Computed values

CdS2O6F2 (P-3) by r2SCAN -> electronic permittivity by r2SCAN 2.28
wurtzite GaN (P63mc) by r2SCAN -> electronic permittivity by r2SCAN 5.45; vs lab value: electronic permittivity 5.35 (hexagonal, 298 K)
SnSiO4 (Cmcm) by r2SCAN -> electronic permittivity by r2SCAN 3.26
TiSn5O12 (Cmmm) by r2SCAN -> electronic permittivity by r2SCAN 4.46
Sr3(BO3)2 (R-3c) by r2SCAN -> electronic permittivity by r2SCAN 2.94